First-principles data

Compound & Symmetry & Functional & Unit cell volume (16 atoms) [Å³] \\
\hline
Ag2HgSnTe4 & #38 & SevenNet-0 (machine-learned potential) & 564.7 \\